compound, symmetry, functional, result
CsTl₂WCl₈, "P2/m, #10", hybrid DFT (HSE06), sizes of the largest moments within atomic spheres (W) 0.62 μB
NaPbCu₂Cl₆, "P1, #1", hybrid DFT (HSE06), sizes of the largest moments within atomic spheres (Cu) 0.52 μB